Calculations on SrZnSi (P63/mmc) with r2SCAN+SOC (remark: The undoped crystal's own electrons and holes change the coefficient by 10 μV/K or more up to 10²⁰ per cm³ at 300 K, up to 10²⁰ at 600 K and up to 10²¹ at 900 K, and the second set's often at heavier doping and lower temperature too. Those values, of which some even have their sign reversed, hang on the overlap, and on giving electrons and holes the same relaxation time. r2SCAN can close a real gap. HSE06 gives these bands no gap) yield a undoped conductivity over relaxation time (a, 300 K) of 87 ×10¹⁸ per Ω m s, a undoped conductivity over relaxation time (a, 600 K) of 89 ×10¹⁸ per Ω m s, a undoped conductivity over relaxation time (a, 900 K) of 94 ×10¹⁸ per Ω m s, a undoped conductivity over relaxation time (c, 300 K) of 17 ×10¹⁸ per Ω m s, a undoped conductivity over relaxation time (c, 600 K) of 19 ×10¹⁸ per Ω m s and a undoped conductivity over relaxation time (c, 900 K) of 21 ×10¹⁸ per Ω m s.
Calculations on holes in N2 S1 Te2 Y4 (C2/m, #12) with HSE06+SOC yield a Seebeck coefficient at 300 K (doping 1e+18 per cm³) of 476 μV/K, a Seebeck coefficient at 300 K (doping 1e+19 per cm³) of 284 μV/K, a Seebeck coefficient at 300 K (doping 1e+20 per cm³) of 114 μV/K and a Seebeck coefficient at 300 K (doping 1e+21 per cm³) of 35 μV/K.
With DFT-LDA, we obtain for Nb4 Rh4 Sb1 Sn3 (P-43m, #215) (+0.5% (111) biaxial strain) a density of states within about 0.4 eV of the Fermi level of 0.888 states/eV per atom.
With SevenNet-l3i5 (machine-learned potential), we obtain for Be1 Hg1 Mg2 S4 (R3m, #160) a formation energy of -0.91 eV per atom.